Computed values

According to r2SCAN, Al6PtBa (space group P4/mmm) has a C11 of 156 GPa, a C12 of 29.0 GPa, a C13 of 49.3 GPa, a C33 of 147 GPa, a C44 of 50.3 GPa and a C66 of 40.9 GPa. At the r2SCAN level, ordered AgGaSe0.5S0.5Te (space group C2) shows a lowest q = 0 optical phonon frequency ν_opt (minus sign if imaginary) of 24.70 1/cm. At the r²SCAN+rVV10 level, Cd (0001) deposited on MgB2 (10−11) (aluminium diboride type) shows a work of interfacial separation per unit area of 1.18 J m⁻², a work of adhesion (limited to the metal's work of cohesion) of 0.92 J m⁻², a contact angle θ of 0 deg and an equilibrium interfacial distance d_0 of 2.52 Å. At the PBE0 level, Be on B's site next to a vacancy of B in BN (space group F-43m) (remark: Be_B–v_B(-3) may not be converged; Be_B–v_B can rearrange into a lower defect) shows a (-2/-3) thermodynamic transition level above the valence band edge of 3.74 eV.